compound & space group & theory & remark & result \\
\hline
orthorhombic ScAl4P3Se3 & Pmm2 & MACE-MPA-0 (machine-learned potential) & - & volume of the conventional unit cell (Z = 1) 264.7 Å³ \\
tetragonal YGaN2 & I41/amd & LDA & - & volume of the conventional unit cell 191.8 Å³; number of atoms in the cell 16 \\
TiNb3Co4Ge4 & P-43m & r²SCAN & - & volume of the conventional unit cell (12 atoms) 181.3 Å³ \\
monoclinic Y2Cu2O5 & P21/m & r2SCAN+U & - & volume of the conventional unit cell (Z = 2) 248.8 Å³; volume per atom 13.82 Å³ \\
wurtzite CdTe & P63mc & GGA-PBEsol & - & volume of the conventional unit cell 135.5 Å³; number of formula units Z 2; volume per atom 33.87 Å³ \\
orthorhombic Au2Ag7Sn3 & Amm2 & r²SCAN & - & volume of the conventional unit cell 468.6 Å³; number of formula units Z 2; volume per atom 19.53 Å³ \\
hexagonal SrAuSn & P-6m2 & r²SCAN & - & volume of the conventional unit cell 81.81 Å³; number of formula units Z 1 \\
orthorhombic Co2Ni2SnSi7 & Fmm2 & r²SCAN & - & volume of the conventional unit cell 649.7 Å³; number of atoms in the cell 48 \\
triclinic CoFe3O6 & P-1 & r2SCAN+U & - & volume of the conventional unit cell (20 atoms) 219.0 Å³ \\
rhombohedral Sr2NBr & R-3m & r²SCAN & - & volume of the conventional unit cell (hexagonal axes) 295.3 Å³; number of atoms in the cell 12 \\
orthorhombic GaSbO3 & Pnma & HSE06+D3 & - & volume of the conventional unit cell 260.6 Å³; number of atoms in the cell 20; volume per atom 13.03 Å³ \\
tetragonal BaGa2Te4 & I-4 & r2SCAN+rVV10 & - & volume of the conventional unit cell (Z = 2) 506.1 Å³ \\
hexagonal Cu2TiO5 & P63/mmc & r²SCAN & - & volume of the conventional unit cell (Z = 2) 185.9 Å³ \\
monoclinic Nb2Te3 & P21/m & r²SCAN & - & volume of the conventional unit cell 252.7 Å³; number of formula units Z 2 \\
tetragonal Cs2KRbSe2 & P-4m2 & HSE03+SOC & - & volume of the conventional unit cell 276.6 Å³; number of formula units Z 1; volume per atom 46.11 Å³ \\
tetragonal VTaO4 & I41md & PET-OMat-S (machine-learned potential) & - & volume of the conventional unit cell 276.8 Å³; number of atoms in the cell 24 \\
rhombohedral Ba2Hf7O16 & R-3 & r²SCAN & - & volume of the conventional unit cell (hexagonal axes) 969.8 Å³; number of formula units Z 3 \\
orthorhombic KScF4 & Cmcm & r²SCAN & - & volume of the conventional unit cell 403.0 Å³; number of atoms in the cell 24; volume per atom 16.79 Å³ \\
ZrAuPb2 & P4/nmm & GGA-PBEsol & - & volume of the conventional unit cell 182.3 Å³; number of formula units Z 2 \\
monoclinic InGa2Sb2As & Cm & r²SCAN & - & volume of the conventional unit cell 344.1 Å³; number of atoms in the cell 12 \\
NiPdMn2 & I4/mmm & GGA-PBEsol & not the ground state & volume of the conventional unit cell (Z = 2) 105.7 Å³ \\
monoclinic Sn2OBr2 & C2/m & r2SCAN+rVV10 & - & volume of the conventional unit cell 588.5 Å³; number of atoms in the cell 20 \\
SrGaPO & P3m1 & r²SCAN & - & volume of the conventional unit cell (Z = 1) 78.66 Å³ \\
Y2Zn17 & R-3m & optB86b-vdW & - & volume of the conventional unit cell (hexagonal axes) 890.4 Å³; number of formula units Z 3; volume per atom 15.62 Å³ \\
Fe2PtPd & Pmmm & EAM (force field) & - & volume of the conventional unit cell (Z = 1) 52.01 Å³; volume per atom 13.00 Å³ \\
tetragonal WAl2 & I4/mmm & PET-OMat-S (machine-learned potential) & - & volume of the conventional unit cell (Z = 2) 92.33 Å³; volume per atom 15.39 Å³ \\
YSc2AlN4 & Pmm2 & PET-OMat-S (machine-learned potential) & - & volume of the conventional unit cell 94.06 Å³; number of formula units Z 1 \\
SnZrN2 & Ima2 & GGA-PBEsol & - & volume of the conventional unit cell 270.4 Å³; number of formula units Z 4; volume per atom 16.90 Å³ \\
monoclinic YInBr6 & C2 & r2SCAN+D3(BJ) & - & volume of the conventional unit cell (16 atoms) 528.1 Å³ \\
D-type Er2S3 & - & revPBE & - & volume of the conventional unit cell 717.9 Å³; number of formula units Z 6 \\
tetragonal BaNi2GeIn & I4mm & PET-OMat-S (machine-learned potential) & - & volume of the conventional unit cell 219.6 Å³; number of formula units Z 2 \\
cubic Mg6Ga2N & Fm-3m & HSE12s & - & volume of the conventional unit cell 636.6 Å³; number of atoms in the cell 36 \\